According to r2SCAN+rVV10, non-crystalline Si57B43 (ρ = 2.171 g/cm³) (remark: a learned potential made the glass) has a cell pressure of -4.5 GPa.